Simulation summary

scheelite-type NaO₄I
functional: PBE
unit cell volume (Z = 4): 360.2 Å³

YNi5 (space group F-43m)
functional: PBE
unit cell volume (24 atoms): 322.6 Å³

monoclinic Rb₃Np₂VS₆ (space group C2/m)
functional: r²SCAN+rVV10
unit cell volume: 627.6 Å³
number of atoms in the cell: 24
volume per atom: 26.15 Å³

Ge4Si (space group C2/m)
functional: MACE-MPA-0 (machine-learned potential)
unit cell volume: 453.0 Å³
number of atoms in the cell: 20
volume per atom: 22.65 Å³

orthorhombic MoFeSi (space group Pnma)
functional: r2SCAN
unit cell volume (12 atoms): 156.6 Å³

tetragonal TlSnF₃ (space group P4/nmm)
functional: r²SCAN+rVV10
unit cell volume (10 atoms): 186.5 Å³

antifluorite disodium telluride
functional: rev-vdW-DF2
unit cell volume (12 atoms): 386.2 Å³

hexagonal Sc₂MoB₆ (space group P6/mmm)
functional: r2SCAN
unit cell volume (Z = 1): 83.97 Å³

orthorhombic Tm₂NbCo₂ (space group Immm)
functional: r2SCAN
unit cell volume: 185.4 Å³
number of formula units Z: 2
volume per atom: 18.54 Å³

tetragonal LaRuIrGa₂ (space group I4̄m2)
functional: PBEsol
unit cell volume: 183.6 Å³
number of formula units Z: 2
volume per atom: 18.36 Å³

orthorhombic RbNaCdTeSe (space group Ama2)
functional: vdW-DF-cx
unit cell volume: 657.5 Å³
number of atoms in the cell: 20
volume per atom: 32.88 Å³

monoclinic Sr₂TiIrO₆ (space group C2/m)
functional: PBEsol
unit cell volume: 237.5 Å³
number of formula units Z: 2

orthorhombic ScPb₂BiO₆ (space group Amm2)
functional: PBEsol
unit cell volume (20 atoms): 291.2 Å³
volume per atom: 14.56 Å³

monoclinic CaZn₂CdO₄ (space group Pm)
functional: PBE
unit cell volume (8 atoms): 114.0 Å³

orthorhombic TlSrAsO₄ (space group P2₁2₁2₁)
functional: r2SCAN
unit cell volume: 443.0 Å³
number of formula units Z: 4
volume per atom: 15.82 Å³

BaCrSb2 (space group I4/mmm)
functional: SevenNet-l3i5 (machine-learned potential)
remark: doubtful: it relaxed to a cell whose proportions differ from the given one's by over 8%
unit cell volume (16 atoms): 492.3 Å³

hexagonal SmNiSb (space group P6₃/mmc)
functional: r2SCAN
unit cell volume: 132.1 Å³
number of formula units Z: 2

orthorhombic CaZnO₂ (space group Cmcm)
functional: r²SCAN+rVV10
unit cell volume: 195.3 Å³
number of atoms in the cell: 16

ScOsSi (space group P-62m)
functional: r2SCAN
unit cell volume (9 atoms): 137.7 Å³

orthorhombic Ca₂ZnAsSb (space group Cmc2₁)
functional: PBEsol
unit cell volume (Z = 4): 504.4 Å³
volume per atom: 25.22 Å³

TiSnTe4 (space group P2221)
functional: r2SCAN
unit cell volume: 377.9 Å³
number of formula units Z: 2
volume per atom: 31.49 Å³

ScPaI6 (space group C2/m)
functional: r²SCAN+rVV10
unit cell volume: 647.7 Å³
number of formula units Z: 2

monoclinic Rb₂Sb₂OF₁₀ (space group P2₁/c)
functional: r2SCAN
unit cell volume (Z = 4): 1008 Å³

tetragonal Pu₂SOBr₂ (space group P4̄m2)
functional: PBEsol
unit cell volume: 136.5 Å³
number of atoms in the cell: 6